r²SCAN+rVV10 predicts that Ba₈Rh₃S (R3̄m) has a G-modulus of 6.5 GPa, an elastic modulus of 16.9 GPa, a ν of 0.29, a density of 4.64 g cm⁻³, a bulk modulus under hydrostatic loading of 11.6 GPa and an A^U of 1.9. In experiments on Fe (δ, Im-3m), the mean surface energy is 1.91 J/m² (at melting point, in argon, zero creep). DFT (PBEsol) gives the (0001) surface of Fe (R-3m) (7.7 Å film) a surface energy of 3.10 J/m^2. hybrid DFT (HSE06) gives C₂₆H₁₄Cl₂N₂O₄ (P1̄) a calculated minimum direct energy gap of 1.78 eV and a calculated electronic band gap Eg with SOC included of 1.70 eV. r²SCAN+rVV10 predicts that platinum silicide (100) on top of aluminum tetraoxycarbide (010) (remark: this method failed a lab check: work of separation) has an ideal work of separation (W_sep) of 1.18 J/m^2.